According to EAM (force field), trigonal PtCoFe (P3m1) has a unit cell volume of 36.89 Å³, a number of atoms in the cell of 3 and a volume per atom of 12.30 Å³.
According to r2SCAN+rVV10, triclinic Sn2Cu2O5 (P-1) has a unit cell volume of 251.5 Å³ and a number of atoms in the cell of 18.